First-principles data

TlCuZrS3 (Cmcm), n-type conduction / HSE06 + spin-orbit coupling / Seebeck coefficient at 600 K (doping 1e+18 per cm³) -688 μV/K / Seebeck coefficient at 600 K (doping 1e+19 per cm³) -490 μV/K / Seebeck coefficient at 600 K (doping 1e+20 per cm³) -295 μV/K / Seebeck coefficient at 600 K (doping 1e+21 per cm³) -111 μV/K
GeAs2Te4 (R-3m), hole carriers / HSE06 + spin-orbit coupling / Seebeck coefficient at 600 K (doping 1e+19 per cm³) 322 μV/K / Seebeck coefficient at 600 K (doping 1e+20 per cm³) 198 μV/K / Seebeck coefficient at 600 K (doping 1e+21 per cm³) 70 μV/K
ZnC4N2H4I2 (P2_1/m), hole carriers / HSE06 + spin-orbit coupling / Seebeck coefficient at 600 K (doping 1e+18 per cm³) 744 μV/K / Seebeck coefficient at 600 K (doping 1e+19 per cm³) 545 μV/K / Seebeck coefficient at 600 K (doping 1e+20 per cm³) 346 μV/K / Seebeck coefficient at 600 K (doping 1e+21 per cm³) 147 μV/K
Dion–Jacobson RbLaNb2O7 (Imma), hole carriers / HSE06 + spin-orbit coupling (remark: The holes are so heavy that they may hop rather than move in bands, which the calculation assumes) / Seebeck coefficient at 600 K (doping 1e+18 per cm³) 802 μV/K / Seebeck coefficient at 600 K (doping 1e+19 per cm³) 604 μV/K / Seebeck coefficient at 600 K (doping 1e+20 per cm³) 406 μV/K / Seebeck coefficient at 600 K (doping 1e+21 per cm³) 212 μV/K
AgBi(SO4)2 (R-3), electrons / r2SCAN + spin-orbit coupling / Seebeck coefficient at 600 K (doping 1e+18 per cm³) -675 μV/K / Seebeck coefficient at 600 K (doping 1e+19 per cm³) -477 μV/K / Seebeck coefficient at 600 K (doping 1e+20 per cm³) -282 μV/K / Seebeck coefficient at 600 K (doping 1e+21 per cm³) -106 μV/K
TlSbP2S6 (P21), holes / HSE06 + spin-orbit coupling / Seebeck coefficient at 600 K (doping 1e+18 per cm³) 723 μV/K / Seebeck coefficient at 600 K (doping 1e+19 per cm³) 524 μV/K / Seebeck coefficient at 600 K (doping 1e+20 per cm³) 326 μV/K / Seebeck coefficient at 600 K (doping 1e+21 per cm³) 127 μV/K
KMgBO3 (P213), electrons / HSE06 + spin-orbit coupling / Seebeck coefficient at 600 K (doping 1e+18 per cm³) -502 μV/K / Seebeck coefficient at 600 K (doping 1e+19 per cm³) -306 μV/K / Seebeck coefficient at 600 K (doping 1e+20 per cm³) -130 μV/K
β-ZnP2 (P21/c), electrons / r2SCAN + spin-orbit coupling (remark: The undoped crystal's own electrons and holes change the coefficient by 10 μV/K or more up to 10¹⁸ per cm³ at 900 K, and the second set's often at heavier doping and lower temperature too. Those values hang on the gap, and on giving electrons and holes the same relaxation time. r2SCAN usually makes a gap too narrow. HSE06 gives these bands a gap of 1.45 eV) / Seebeck coefficient at 600 K (doping 1e+18 per cm³) -612 μV/K / Seebeck coefficient at 600 K (doping 1e+19 per cm³) -417 μV/K / Seebeck coefficient at 600 K (doping 1e+20 per cm³) -238 μV/K / Seebeck coefficient at 600 K (doping 1e+21 per cm³) -81 μV/K
Ag9BS6 (P1), hole carriers / r2SCAN + spin-orbit coupling (remark: The undoped crystal's own electrons and holes change the coefficient by 10 μV/K or more up to 10¹⁸ per cm³ at 600 K and up to 10¹⁹ at 900 K, and the second set's often at heavier doping and lower temperature too. Those values, of which some even have their sign reversed, hang on the gap, and on giving electrons and holes the same relaxation time. r2SCAN usually makes a gap too narrow. HSE06 gives these bands a gap of 1.17 eV) / Seebeck coefficient at 600 K (doping 1e+18 per cm³) 547 μV/K / Seebeck coefficient at 600 K (doping 1e+19 per cm³) 523 μV/K / Seebeck coefficient at 600 K (doping 1e+20 per cm³) 330 μV/K / Seebeck coefficient at 600 K (doping 1e+21 per cm³) 149 μV/K
CaIrIn4 (Pmma), holes / HSE06 + spin-orbit coupling / Seebeck coefficient at 600 K (doping 1e+18 per cm³) 2 μV/K / Seebeck coefficient at 600 K (doping 1e+19 per cm³) 2 μV/K / Seebeck coefficient at 600 K (doping 1e+20 per cm³) 1 μV/K / Seebeck coefficient at 600 K (doping 1e+21 per cm³) -2 μV/K
orthorhombic YAlO3, n-type conduction / HSE06 + spin-orbit coupling / Seebeck coefficient at 600 K (doping 1e+18 per cm³) -701 μV/K / Seebeck coefficient at 600 K (doping 1e+19 per cm³) -502 μV/K / Seebeck coefficient at 600 K (doping 1e+20 per cm³) -305 μV/K / Seebeck coefficient at 600 K (doping 1e+21 per cm³) -126 μV/K
rhombohedral Al4C3 (R-3m), electrons / r2SCAN + spin-orbit coupling / Seebeck coefficient at 600 K (doping 1e+18 per cm³) -623 μV/K / Seebeck coefficient at 600 K (doping 1e+19 per cm³) -425 μV/K / Seebeck coefficient at 600 K (doping 1e+20 per cm³) -236 μV/K / Seebeck coefficient at 600 K (doping 1e+21 per cm³) -69 μV/K
K2SbF5 (Cmcm), n-type conduction / HSE06 + spin-orbit coupling / Seebeck coefficient at 600 K (doping 1e+18 per cm³) -674 μV/K / Seebeck coefficient at 600 K (doping 1e+19 per cm³) -476 μV/K / Seebeck coefficient at 600 K (doping 1e+20 per cm³) -284 μV/K / Seebeck coefficient at 600 K (doping 1e+21 per cm³) -132 μV/K
ZnC2O4N4H6 (Pc), hole carriers / r2SCAN + spin-orbit coupling / Seebeck coefficient at 600 K (doping 1e+18 per cm³) 786 μV/K / Seebeck coefficient at 600 K (doping 1e+19 per cm³) 588 μV/K / Seebeck coefficient at 600 K (doping 1e+20 per cm³) 390 μV/K / Seebeck coefficient at 600 K (doping 1e+21 per cm³) 197 μV/K